Crystal	Symmetry	Functional	Result
Ti$_{4}$NbGe$_{3}$	I4/mcm, tetragonal	PET-OMAD-S (machine-learned potential)	conventional cell volume (32 atoms) 502.8 Å³
Cd$_{2}$SeTe	P$\bar{4}$m2, tetragonal	GGA-PBEsol	conventional cell volume 124.6 Å³; number of formula units Z 1